Computed values

r2SCAN run on Hf4GeSi [I422] finished: modulus of elasticity in shear = 105 GPa, Young's modulus = 254 GPa, Poisson's ratio = 0.21, theoretical density = 12 g cm⁻³, bulk modulus −V(∂P/∂V) = 144 GPa, universal elastic anisotropy (A_U) = 0.09
r2SCAN run on Cu2BaGe2O7 [Pnma] finished: modulus of elasticity in shear = 38.1 GPa, Young's modulus = 99.1 GPa, Poisson's ratio = 0.30, theoretical density = 5.20 g cm⁻³, bulk modulus −V(∂P/∂V) = 79.8 GPa, universal elastic anisotropy (A_U) = 0.60
r2SCAN run on ScBe3N3 [P63/mmc] finished: modulus of elasticity in shear = 176 GPa, Young's modulus = 414 GPa
r2SCAN run on Co4NbTi5 [P4/mmm] finished: modulus of elasticity in shear = 73.9 GPa, Young's modulus = 191 GPa, Poisson's ratio = 0.29, theoretical density = 6.64 g cm⁻³, bulk modulus −V(∂P/∂V) = 154 GPa, universal elastic anisotropy (A_U) = 0.20
r2SCAN run on Co7ZrSc11B16 [P6/mmm] finished: modulus of elasticity in shear = 87 GPa, Young's modulus = 223 GPa
r2SCAN run on NiCoV2 [P4/mmm] finished: modulus of elasticity in shear = 80.5 GPa, Young's modulus = 214 GPa, Poisson's ratio = 0.33, theoretical density = 7.84 g cm⁻³, bulk modulus −V(∂P/∂V) = 207 GPa, universal elastic anisotropy (A_U) = 2.7
r2SCAN run on Al2BeSi34C36 [Cm] finished: modulus of elasticity in shear = 193 GPa, Young's modulus = 449 GPa
r²SCAN+rVV10 run on anti-Ruddlesden–Popper Ba4As2O [I4/mmm] finished: modulus of elasticity in shear = 24.6 GPa, Young's modulus = 62.3 GPa, Poisson's ratio = 0.27, theoretical density = 5.23 g cm⁻³, bulk modulus −V(∂P/∂V) = 44.3 GPa, universal elastic anisotropy (A_U) = 0.26
r2SCAN run on Zr2NbN3 [R3m] finished: modulus of elasticity in shear = 176 GPa, Young's modulus = 436 GPa
r²SCAN+rVV10 run on C8H14N4O4S2Zn [C2/c] finished: modulus of elasticity in shear = 8.3 GPa, Young's modulus = 21.2 GPa, Poisson's ratio = 0.28, theoretical density = 1.70 g cm⁻³, bulk modulus −V(∂P/∂V) = 13.1 GPa, universal elastic anisotropy (A_U) = 3.8
r2SCAN run on MoZrP [P-62m] finished: modulus of elasticity in shear = 121 GPa, Young's modulus = 303 GPa, Poisson's ratio = 0.25, theoretical density = 7.57 g cm⁻³, bulk modulus −V(∂P/∂V) = 206 GPa, universal elastic anisotropy (A_U) = 0.07
r2SCAN run on RuCeB2 [Pnma] finished: modulus of elasticity in shear = 91.4 GPa, Young's modulus = 236 GPa, Poisson's ratio = 0.29, theoretical density = 8.52 g cm⁻³, bulk modulus −V(∂P/∂V) = 190 GPa, universal elastic anisotropy (A_U) = 1.2
r²SCAN+U run on Mn2LaSr3O8 [Amm2] finished: modulus of elasticity in shear = 77.6 GPa, Young's modulus = 197 GPa, Poisson's ratio = 0.27, theoretical density = 5.73 g cm⁻³, bulk modulus −V(∂P/∂V) = 141 GPa, universal elastic anisotropy (A_U) = 0.02
r2SCAN run on SnSr3I2 [Immm] finished: modulus of elasticity in shear = 13 GPa, Young's modulus = 32 GPa
r2SCAN run on Mg4BaSi3 [P4/mmm] finished: modulus of elasticity in shear = 48 GPa, Young's modulus = 111 GPa
r2SCAN run on Ga3Zr5Sc [P63/mcm] finished: modulus of elasticity in shear = 56.3 GPa, Young's modulus = 143 GPa, Poisson's ratio = 0.27, theoretical density = 6.55 g cm⁻³, bulk modulus −V(∂P/∂V) = 106 GPa, universal elastic anisotropy (A_U) = 0.25